DFT results

crystal & space group & case & method & remark & result & measured \\
\hline
rhombohedral CdZnTeSe & R3m, #160 & - & r2SCAN + SOC & - & SO split-off energy 0.67 eV; VB spin splitting 0.00 meV; conduction band spin-splitting energy 0.00 meV; SOC-induced spin-splitting parameter α (conduction band) 0.06 eV Å & - \\
monoclinic Na$_3$Pu$_2$SbSe$_6$ & C2/m, #12 & - & r2SCAN+rVV10 shifted to the HSE06 gap & - & electronic dielectric constant 6.51; 589 nm absorption coefficient due to k-conserving transitions 0.00 per μm & - \\
orthorhombic La$_4$InBiO & Cmcm, #63 & - & r2SCAN+rVV10 & - & magnetization 0.087 T; spin polarization at the Fermi level 36 % & - \\
orthorhombic BaFe$_2$O$_4$ (barium monoferrite) & Cmc2$_1$, #36 & - & r2SCAN+U & - & total magnetic moment per atom 0.0 μ_B/atom & - \\
rhombohedral Mg$_5$Mn$_2$Fe$_3$H$_{20}$ & R3, #146 & - & DFT-HSE06 & - & calculated direct band gap 3.58 eV & - \\
orthorhombic TaZr$_2$TiN$_4$ & Cmmm, #65 & - & MACE-MPA-0 (machine-learned potential) & - & Hill shear modulus 106.5 GPa; E$_{Hill}$ 282.8 GPa; Hill-averaged Poisson ratio 0.328; polycrystalline P-wave velocity 6.970 km/s; aggregate shear-wave velocity V$_S$ 3.524 km/s; elastic Debye temperature θ$_D$ 523.9 K & - \\
monoclinic In$_2$AlAsP$_2$ & C2, #5 & - & r2SCAN+rVV10 & - & total magnetic moment per atom 0.0 μ_B/atom & - \\
trigonal Sn$_2$PtSe$_6$ & P-31m, #162 & +1.5% biaxial strain in the (0001) plane & DFT (LDA) & - & wavenumber of the lowest-lying optical phonon at the Brillouin zone centre (negative if imaginary) 51.76 cm^-1 & - \\
AlZr6N8 & Fm-3m & - & DFT-r2SCAN & - & ΔR between polarizations at 633 nm 0 points; mean interband contribution to Im ε between 800 and 2500 nm 0.4; mean absorption cross section per unit volume of a small sphere in water at wavelengths from 700 to 1350 nm 33.5 μm² per μm³; mean absorption cross section per unit volume of a small sphere in water at wavelengths from 400 to 700 nm 10.9 μm² per μm³ & - \\
tetragonal MnFeGe$_2$ & P4/mmm, #123 & -1.5% biaxial strain in the (100) plane & N12 & - & volume per atom 12 Å³ per atom & - \\
monoclinic Cs$_2$ReO$_2$S$_2$ & C2/c, #15 & - & r2SCAN+rVV10 & - & energy above hull (E$_{hull}$) 47 meV per atom; cohesive energy (E$_{coh}$) 4.56 eV atom⁻¹; calculated density 4.80 g/cm³; ΔH$_f$ (incl. SOC) -1.498 eV atom⁻¹ & - \\
triclinic C$_{18}$H$_{12}$CuN$_6$S$_4$ & P-1, #2 & - & r2SCAN+rVV10 & - & C44 9.1 GPa; C55 5.7 GPa; C66 9.9 GPa; C14 -2.1 GPa; C15 1.9 GPa; C16 7.4 GPa & - \\
Rb2Np3O8(TeO3)2 & P-1 & - & DFT-HSE06 & - & calculated direct band gap 3.38 eV & - \\
tetragonal Na$_5$PO$_4$Te & P4/nmm, #129 & - & DFT-PBEsol & - & ΔH$_f$ -1.8 eV atom⁻¹ & - \\
orthorhombic AgPbCdO$_4$ & Imma, #74 & - & DFT-r2SCAN & - & total magnetic moment per atom 0.0 μ_B/atom & - \\
rhombohedral Fe$_3$Ni$_2$ & R-3m, #166 & - & r2SCAN, Reuss's bound at 300 K & - & B$_R$ (300 K, r2SCAN) 175.6 GPa & Fe0.60Ni0.40 (alloy, Fm-3m): bulk modulus = 129 GPa (paramagnetic-state modulus) \\
orthorhombic Sc$_6$Pt$_5$ & Immm, #71 & - & DFT-r2SCAN & - & imaginary part of the interband dielectric function at 0.5 eV 91; imaginary part of the interband dielectric function at 0.75 eV 64; imaginary part of the interband dielectric function at 1 eV 46; imaginary part of the interband dielectric function at 1.25 eV 22; imaginary part of the interband dielectric function at 1.5 eV 15; imaginary part of the interband dielectric function at 2 eV 7.9 & - \\
hexagonal GeSb4Te7 & P-3m1 & Cu substituting for Sb (site 2 of 2), 1 in 12 & r2SCAN+rVV10 & - & cell parameter a 4.224 Å; c-axis length 24.12 Å; doped-site bond distance d$_{avg}$, averaged over the 6 nearest neighbours 3.206 Å; lattice volume change on a per-atom basis -1.889 % & - \\
olivine-type Ca$_2$SnS$_4$ & - & p-type conduction & HSE06 + SOC & - & thermopower S with 1e+18 carriers/cm³ at 600 K 657 μV/K; thermopower S with 1e+19 carriers/cm³ at 600 K 460 μV/K; thermopower S with 1e+20 carriers/cm³ at 600 K 270 μV/K; thermopower S with 1e+21 carriers/cm³ at 600 K 112 μV/K & - \\
Bi5CoFe4O15 & P1 & - & r2SCAN+U & - & C11 138 GPa; C12 62.9 GPa; C13 73.8 GPa; C22 165 GPa; C23 52.4 GPa; C33 81.4 GPa & - \\
hexagonal Tm$_2$Ni$_{12}$P$_7$ & P-6, #174 & - & DFT-r2SCAN & - & average volume of thulium atoms by Bader partitioning 13.4 Å³; average volume of nickel atoms by Bader partitioning 10.5 Å³; average volume of phosphorus atoms by Bader partitioning 14.3 Å³ & - \\
rhombohedral ZnGeO$_3$ (zinc metagermanate) & R32, #155 & - & DFT-r2SCAN & - & Hill shear modulus 79.08 GPa; E$_{Hill}$ 210.9 GPa; elastic stiffness constant C$_{11}$ 340.0 GPa; elastic stiffness constant C$_{12}$ 192.1 GPa; elastic stiffness constant C$_{13}$ 119.1 GPa & - \\
monoclinic SrCu$_2$(SeO$_3$)$_2$Cl$_2$ & P2$_1$, #4 & (101)-oriented surface, CuCl termination above SeO, from the bulk band edges & DFT-r2SCAN & - & surface electron affinity 5.1 eV & - \\
bixbyite yttrium sesquioxide & - & H–vacancy defect pair (H$_{i}$–V$_{O}$) & DFT-HSE06 & the atom fills the vacancy & pair binding energy for E$_F$ at midgap (positive means attraction) 1.27 eV; pair binding energy for neutral defects (positive means attraction) 3.09 eV & - \\